First-principles data

BiScSe2 (R-3m), wavelength: 633, thickness: 10; r2SCAN+rVV10; smallest principal plasma frequency ħω_p: 0.72 eV; photon-energy span of the optically clear window above the lowest-lying plasmon mode: 0.00 eV; power reflection coefficient at 633 nm: 37 %; plasmonic FOM (−Re ε/Im ε) at 633 nm: 0.00; color coordinate L*: 68; CIELAB red–green component: 3
ordered Ba0.5Sr0.5Ga2 (P6/mmm); r²SCAN; smallest principal plasma frequency ħω_p: 1.75 eV; solar absorptivity of a planar surface: 53 %; plasmonic FOM (−Re ε/Im ε) at 633 nm: 0.33; power reflection coefficient at 633 nm: 51 %; T_vis (daylight, 10 nm thick film): 53 %; reflectivity difference ΔR between polarisations at λ = 633 nm: 29 points